## RbTlO2 (R-3m)
PBE results
heat of formation: -0.9 eV per atom

## Ho3O4Cl (C2/m)
r2SCAN+D4 results
heat of formation: -3.8 eV per atom

## KTe (P63/mmc)
r2SCAN results
heat of formation: -1.0 eV per atom

## LiSiB3 (R-3m)
PBE results
heat of formation: -0.1 eV per atom

## Pt2HgZn (Pmmm)
r2SCAN results
heat of formation: -0.3 eV per atom

## WHf2ReSe8 (Pmm2)
PBE+D3(BJ) results
heat of formation: -0.7 eV per atom

## Ge3SiS2F6 (P31m)
r2SCAN results
heat of formation: -1.9 eV per atom

## GePdSi (P4/nmm)
PBEsol results
heat of formation: 0.0 eV per atom

## LiMg4Au5Ge5 (Imm2)
r2SCAN results
heat of formation: -0.3 eV per atom

## ThMnZnGe2 (P42/mmc)
r2SCAN results
heat of formation: -0.5 eV per atom

## Li3VS4 (P-43m)
r2SCAN+rVV10 results
heat of formation: -1.2 eV per atom

## LiAgO2 (Pnma)
r2SCAN+rVV10 results
heat of formation: -0.8 eV per atom

## Mg3Ir2H7 (C2/m)
PBEsol results
heat of formation: -0.4 eV per atom

## ScRhPdSn2 (P3m1)
r2SCAN results
heat of formation: -0.7 eV per atom

## BaScSn (I4/mmm)
r2SCAN+rVV10 results
heat of formation: -0.7 eV per atom

## PbSnW2O8 (P1)
r2SCAN+rVV10 results
heat of formation: -2.0 eV per atom

## Rb2Se (Pnma)
r2SCAN+rVV10 results
heat of formation: -1.3 eV per atom

## WReAl (P4/nmm)
r2SCAN results
heat of formation: -0.1 eV per atom

## ScMgAu2 (Fm-3m)
PBEsol results
heat of formation: -0.8 eV per atom

## Mn2B (P-62m)
r2SCAN results
heat of formation: -0.2 eV per atom
measured: Mn2B (tetragonal, I4/mcm): formation enthalpy -91.6 kJ/mol (298 K)

## RbLiMo3O10 (Pmma)
r2SCAN results
heat of formation: -2.2 eV per atom

## InB2N2P (P3m1)
MACE-MPA-0 (machine-learned potential) results
heat of formation: -0.1 eV per atom

## MgZnAl4Se8 (F-43m)
PBEsol results
heat of formation: -0.9 eV per atom

## YO(OH) (P21/m)
r2SCAN results
heat of formation: -2.9 eV per atom

## NiSc4BN4 (P4/nmm)
PBE results
heat of formation: -1.6 eV per atom

## Cd5Te3Se2 (R3m)
rev-vdW-DF2 results
heat of formation: -0.4 eV per atom

## KAuCl3 (C2/m)
HSEsol results
heat of formation: -1.1 eV per atom

## EuRh2As2 (I4/mmm)
r2SCAN results
heat of formation: -0.9 eV per atom

## Li3ScZn4 (I-42d)
r2SCAN results
heat of formation: -0.2 eV per atom

## RhTeI (R3m)
r2SCAN+rVV10 results
heat of formation: -0.4 eV per atom

## MgMnS2 (R-3m)
r2SCAN results
heat of formation: -1.4 eV per atom

## GaAl2Sb2As (I-4m2)
PET-OMAD-S (machine-learned potential) results
heat of formation: -0.2 eV per atom